Calculated properties

formula  space group  case  method  remark  result
CaNiTi(PO4)3  R3c, #161  -  r2SCAN+U  -  volume 12.6 Å³/atom
ZnTlInSnP4  I-4, #82  -  SOGGA11  doubtful: the gap is so narrow that the bands may be inverted  mean electron effective mass 0.03 m_e
Cu3Zn2Si  P6_3/mmc, #194  -  DFT (r2SCAN)  -  field gradient Vzz (Cu) -4.04 ×10²¹ V/m²; field gradient's asymmetry (Cu) 0.29; quadrupole coupling size (Cu) 21.5 MHz; highest NQR line (Cu) 10.9 MHz; field gradient Vzz (Zn) -2.65 ×10²¹ V/m²; field gradient's asymmetry (Zn) 0.00
Al7S10  R32  (11-20) surface, ending in 2 S over 2 Al, from the bulk band edges  hybrid DFT (HSE06)  -  surface ionization energy 7.37 eV
R-3m Bi(0001) on an Im-3m W(111) substrate  -  -  r2SCAN+rVV10  -  work of separation 2.26 J/m²; shortest distance across 2.90 Å; contact potential -0.243 eV
DyPdGa2  Cmcm, #63  (001) surface, terminated by Ga over DyPd  DFT (r2SCAN)  -  outer atoms move out from slab middle (Ga) -0.25 Å
HoBi2O4I  P4/mmm, #123  temp. 300 K  DFT (r2SCAN)  -  frequency below which heat is carried (50%) 61 cm-1; frequency below which heat is carried (90%) 282 cm-1
CsSbH2Cl8  P-1, #2  -  r2SCAN+rVV10  -  bulk modulus 11 GPa
metamunirite (NaVO3)  -  positive charge carriers (holes)  HSE06 + SOC  The holes are so heavy that they may hop rather than move in bands, which the calculation assumes  Seebeck coefficient at 300 K (doping 1e+18 per cm³) 805 μV/K; Seebeck coefficient at 300 K (doping 1e+19 per cm³) 607 μV/K; Seebeck coefficient at 300 K (doping 1e+20 per cm³) 409 μV/K; Seebeck coefficient at 300 K (doping 1e+21 per cm³) 215 μV/K
HoMn2  P6_3/mmc, #194  -  DFT (r2SCAN)  -  formation energy -0.10 eV/atom
Ir4Au2B3  Amm2, #38  -  DFT (r2SCAN)  -  plasma frequency 5.26 eV; rms Fermi velocity 6.55 ×10⁵ m/s; resistivity times mean free path 12.1 ×10⁻¹⁶ Ω m²; lowest plasma frequency 2.70 eV; highest plasma frequency 6.28 eV; resistivity times mean free path along best axis 8.63 ×10⁻¹⁶ Ω m²
Cu3FeS4  P-43m, #215  -  DFT (r2SCAN)  -  rms displacement along one axis at 298 K (Cu) 0.118 Å; rms displacement along one axis at 298 K (Fe) 0.090 Å; rms displacement along one axis at 298 K (S) 0.104 Å
NaSbSSe  R3m, #160  -  DFT (PBEsol)  -  lowest optical phonon at the zone centre (negative if imaginary) 77.89 cm⁻¹
CuMnOSe  P6_3mc, #186  -  r2SCAN+rVV10  -  net magnetic moment 0.00 μB/atom
Cu5O4(AsO4)2  P-1, #2  -  DFT (r2SCAN)  -  electron density of states mass 3.6 m_e; effective density of conduction states at 300 K 1.7e+20 per cm³; distance to the next conduction band of its spin 0.09 eV; hole mass 7.5 m_e; hole density of states mass 9.0 m_e; effective density of valence states at 300 K 6.7e+20 per cm³
zinc-blende GaSb  F-43m  holes  r2SCAN + SOC  The undoped crystal's own electrons and holes change the coefficient by 10 μV/K or more up to 10¹⁸ per cm³ at 600 K and up to 10¹⁹ at 900 K, and the second set's often at heavier doping and lower temperature too. Those values, of which some even have their sign reversed, hang on the gap, and on giving electrons and holes the same relaxation time. r2SCAN usually makes a gap too narrow. HSE06 gives these bands a gap of 0.66 eV  Seebeck coefficient at 600 K (doping 1e+18 per cm³) 265 μV/K; Seebeck coefficient at 600 K (doping 1e+19 per cm³) 282 μV/K; Seebeck coefficient at 600 K (doping 1e+20 per cm³) 124 μV/K
Ti5GeSb2  I4/mcm, #140  -  DFT (r2SCAN)  -  electrons per atom (filled shells, Sb 5s) 1.5; band centre from the Fermi level (filled shells, Sb 5s) -10.51 eV; electrons per atom (filled shells, Sb 5p) 3.8; band centre from the Fermi level (filled shells, Sb 5p) -3.90 eV
BaPdCuGa  R3m, #160  -  DFT (r2SCAN)  doubtful  Drude plasma energy (along c) 2.233 eV; resistivity times mean free path, ρλ (along c) 39.26 10⁻¹⁶ Ω m²
LiCr(TeO3)2  P3, #143  -  r2SCAN+U  without LO-TO splitting  highest zone-center phonon frequency 844 cm-1
TaReSi  Ima2, #46  (110) surface  DFT (r2SCAN)  -  surface energy 2.60 J/m2
ZnAlSbTe  R3m  -  DFT (r2SCAN)  -  powder d 51.1 pm/V; largest d with pump and harmonic polarised alike 71.5 pm/V; Miller ratio 0.099 pm/V
Rb2NaAlSb2  Ibam  -  r2SCAN+rVV10  -  band centre from the valence band top (filled shells, Sb 5p) -1.34 eV
BaCo2GeAs  I4mm, #107  -  DFT (r2SCAN)  -  electrons per atom (filled shells, Ba 5p) 6.0; band centre from the Fermi level (filled shells, Ba 5p) -13.97 eV; electrons per atom (filled shells, Co 3d) 8.0; band centre from the Fermi level (filled shells, Co 3d) -2.02 eV; electrons per atom (filled shells, Ge 4s) 1.6; band centre from the Fermi level (filled shells, Ge 4s) -8.93 eV
Ca2ZnN2  I4/mmm  at 600 K  DFT (r2SCAN)  -  lattice thermal conductivity (a) 5.1 W/(m K); lattice thermal conductivity (b) 5.1 W/(m K); lattice thermal conductivity (c) 7.3 W/(m K)